At the mBEEF level, CaCu3Si (I4mm) shows a volume per atom of 16 Å^3/atom. According to DFT-r2SCAN, Gd3SiON3H2 (Cmc2_1) has a volume per atom of 14 Å^3/atom.